Calculations on Mg3Rh2Ga2 (R-3m) with r²SCAN yield a modulus of elasticity in shear of 37.2 GPa, a Young modulus of 98.2 GPa, a Poisson's ratio ν of 0.32, a ρ of 6.08 g/cm3, a bulk modulus −V(∂P/∂V) of 83.4 GPa and a universal anisotropy index A^U of 2.1.
Calculations on Y2CS (R-3m, No. 166) (wavelength: 850, thickness: 600, diameter: 5, bias: 1.2, gap: HSE06, bands: hse06) with HSE06, with r²SCAN's spin-orbit correction yield a theoretical photodiode Eg of 0.43 eV.
With r²SCAN, we obtain for the Ca-La-Pd-In compound CaLaPd4In2 (P-6m2, No. 187) a L* value of 74, a redness (a*) of 12, a colour coordinate b* of 4 and a C* (CIELAB color) of 13.
With r²SCAN, we obtain for the Sc-Pd-Ga compound Sc2PdGa (P4/mmm, No. 123) a ρ × λ (worst axis) of 18.5 ×10⁻¹⁶ Ω m².
With r²SCAN, we obtain for YNiAs (yttrium nickel arsenide) (P-6m2, No. 187) a L* value of 70, a redness (a*) of 8, a colour coordinate b* of 21 and a C* (CIELAB color) of 22.
With r²SCAN, we obtain for Y2Cu2O2SeS (P4mm) a conduction-band Fröhlich electron–phonon coupling constant of 1.18, an electron polaron binding energy of 44 meV, a m*_pol (electron) of 0.43 m0, a hole Fröhlich coupling constant of 2.13, a polaron binding energy for holes of 82 meV and a polaron-renormalized hole effective mass of 1.5 m0.
Calculations on electrons in the conduction band of bismuth diselenide (BiSe2) (C2/m, No. 12) with r²SCAN + SOC (remark: The undoped crystal's own electrons and holes change the coefficient by 10 μV/K or more up to 10¹⁹ per cm³ at 900 K, and the second set's often at heavier doping and lower temperature too. Those values hang on the gap, and on giving electrons and holes the same relaxation time. r2SCAN usually makes a gap too narrow. HSE06 gives these bands a gap of 0.99 eV) yield a Seebeck coefficient at 300 K and a carrier concentration of 1e+18 cm⁻³ of -337 μV/K, a Seebeck coefficient at 300 K and a carrier concentration of 1e+19 cm⁻³ of -174 μV/K, a Seebeck coefficient at 300 K and a carrier concentration of 1e+20 cm⁻³ of -105 μV/K and a Seebeck coefficient at 300 K and a carrier concentration of 1e+21 cm⁻³ of -33 μV/K.
Calculations on lithium iron(III) pyrophosphate (LiFeP2O7) (P2_1, No. 4) (at 600 K) with r²SCAN+U yield a cutoff frequency for 50% of the phonon heat transport in 100 nm grains of 67 1/cm and a cutoff frequency for 90% of the phonon heat transport in 100 nm grains of 225 1/cm.